compound	symmetry	case	method	remark	result
SrCoAgGe	P4/nmm	-	r2SCAN + spin-orbit coupling	-	Co orbital moment for magnetization along [1 −1 0] 0.073 μB; μ_orb of Co (spins ∥ c) 0.057 μB
Ir4La8Ca	#12	-	r2SCAN	-	Vzz(Ca) 1.07 ×10²¹ V/m²; calcium electric field gradient (EFG) asymmetry parameter 0.58; Ca NQCC (absolute value) 1.05 MHz; Ca NQR frequency ν_NQR (highest line) 0.218 MHz
silicon monotelluride	#36	calculated at 600 K	r2SCAN+rVV10	-	lattice contribution to the thermal conductivity parallel to a 6.1 W/m·K; κph ∥ b 0.76 W/m·K; κph ∥ c 6.3 W/m·K
ZrO2(110) (Fm-3m) deposited on K2PtS2(001) (Immm)	-	-	r2SCAN+rVV10	-	work of separation 0.705 J/m²; smallest cross-interface atomic separation 2.46 Å; interface dipole barrier 2.20 eV
Im-3m K(100) on I4/mmm Ba2HfS4(001)	-	-	r2SCAN+rVV10	this method failed a lab check: work of separation	work of separation 0.388 J/m²
Bi12GeO20	I23	Pb on Bi's site, in the growth that favours it most	r2SCAN with HSE06 band edges	further charges may be stable	formation energy (charge 0, Fermi level at VBM) 1.18 eV; formation energy (charge -1, Fermi level at VBM) 2.07 eV
PS2	#4	-	AMSET without the carriers' screening of phonons (r2SCAN's bands fitted to HSE06's, with spin-orbit coupling)	-	Fröhlich scattering fraction for holes in the impurity-free crystal at 600 K 93 %; AMSET peak σS² along the most favorable axis divided by σS² along the least favorable axis at equal p-type doping and 600 K 3.5; maximum p-type power factor along the best axis at 600 K from AMSET 5.2 μW/(cm K²); AMSET-predicted p-type electrical conductivity at a carrier density of 10¹⁹ cm⁻³ and T = 600 K 6 S/cm; μh (p = 10¹⁹ cm⁻³, 600 K, AMSET) 4 cm2/V·s
aluminum vanadate	#12	Si at the vanadium position	HSE06	-	(1-/0) defect level above the top of the valence band 1.53 eV; (1-/0) defect level below the bottom of the conduction band 2.34 eV
ScCo2RbBr8	#12	-	HSE06	-	calculated Eg (direct) 3.63 eV
MgGeP2(110) (I-42d)/AgAlS2(110) (I-42d) heterojunction, fit 3	-	-	r2SCAN+rVV10 with dielectric-dependent hybrid r2SCAN band edges	this method missed its lab check	band offset VBM(MgGeP2) − VBM(AgAlS2) 1.21 eV; band offset CBM(MgGeP2) − CBM(AgAlS2) -0.33 eV
perovskite CsCaH3	Pm-3m	-	the RPA on formation and cohesion (on r2SCAN's orbitals)	-	E_f (RPA) -0.52 eV/atom
Y2Ti2O7	P21	-	r2SCAN + spin-orbit coupling	-	spin splitting of the valence band 0.00 meV; CB spin splitting 1 meV
corundum-type Nb2Mg4O9	-	calculated at 600 K	r2SCAN	-	κL 3.8 W/m·K; lattice thermal conductivity κ_pure of isotopically pure material 3.8 W/m·K; lattice thermal conductivity at a crystallite size of 100 nm 3.1 W/m·K; lattice thermal diffusivity αL 1.1 mm²/s; isochoric heat capacity Cv 3.54 MJ/(m³ K); heat-capacity-weighted mean anharmonic linewidth relative to frequency (%) 4.2
Ba2H3I	P-3m1	-	r2SCAN	-	high-frequency dielectric constant 4.16; lattice contribution to the static dielectric constant 6.58; refractive index n 2.04; n_max − n_min 0.047; R (below Eg) 0.117; electronic polarizability 17.5 Å³ per formula unit
B impurity in Al at T = 600 K	-	-	r2SCAN	-	grain boundary segregation free energy -0.772 eV; most negative segregation energy -1.064 eV; solute relaxation volume 10.826 Å³
Cu3O2H2F4	#14	-	r2SCAN+U+rVV10	-	incompressibility 75 GPa